First-principles data

## Mg7CaB2 [P3m1]
r2SCAN results
net spin moment: 0.0 Bohr magnetons per atom

## Ti6Na2O13 [C2/m]
r2SCAN results
net spin moment: 0.0 Bohr magnetons per atom

## K2BH4Cl [P-4m2]
r2SCAN+rVV10 results
net spin moment: 0.0 Bohr magnetons per atom

## Ti2MgCaO6 [P4_2/nmc]
r2SCAN results
net spin moment: 0.0 Bohr magnetons per atom

## Si2B11O10S7 [P-1]
r2SCAN+rVV10 results
net spin moment: 0.0 Bohr magnetons per atom

## Bi4Au3Gd3 [I-43d]
r2SCAN+rVV10 results
net spin moment: 0.0 Bohr magnetons per atom

## PdRhLiGe [F-43m]
r2SCAN results
net spin moment: 0.0 Bohr magnetons per atom

## ZrNiBe4 [P-6m2]
PBEsol results
net spin moment: 0.0 Bohr magnetons per atom

## NbBiO4 [Cc]
r2SCAN+U results
net spin moment: 0.0 Bohr magnetons per atom

## Li3NbO4 [Pmn21]
HSE06 results
net spin moment: 0.0 Bohr magnetons per atom

## Sr2FeO4 [P4/nmm]
r2SCAN+U+rVV10 results
remark: the magnetic order is undecided
net spin moment: 0.0 Bohr magnetons per atom

## SbTe3 [P-3m1]
optB86b-vdW results
net spin moment: 0.0 Bohr magnetons per atom

## LaTl2LiCl6 [Fm-3m]
r2SCAN+rVV10 results
net spin moment: 0.0 Bohr magnetons per atom

## WO2I2 [I4/mmm]
rev-vdW-DF2 results
net spin moment: 0.0 Bohr magnetons per atom

## SnZrSe4 [P2/m]
optB86b-vdW results
net spin moment: 0.0 Bohr magnetons per atom

## Be4NaO2NF2 [R-3m]
r2SCAN+rVV10 results
net spin moment: 0.0 Bohr magnetons per atom

## ThIrTe [P4/nmm]
r2SCAN+rVV10 results
net spin moment: 0.0 Bohr magnetons per atom

## AuRbPo [P6_3/mmc]
r2SCAN results
net spin moment: 0.0 Bohr magnetons per atom

## ZnCdS2 [Pmc2_1]
r2SCANh results
net spin moment: 0.0 Bohr magnetons per atom

## CoHgK2O4 [C2]
r2SCAN+U results
net spin moment: 0.0 Bohr magnetons per atom

## Ba(IO3)2 [P-3]
r2SCAN+rVV10 results
net spin moment: 0.0 Bohr magnetons per atom

## In4TiHf2 [P4/mbm]
r2SCAN results
net spin moment: 0.0 Bohr magnetons per atom

## TaK3Se4 [I-43m]
r2SCAN results
net spin moment: 0.0 Bohr magnetons per atom

## ScLiSi [F-43m]
PBE results
net spin moment: 0.0 Bohr magnetons per atom